Simulation summary

Rb2CuAuCl6 (I4/mmm) by r2SCAN -> cell volume 530.5 Å³, number of formula units Z 2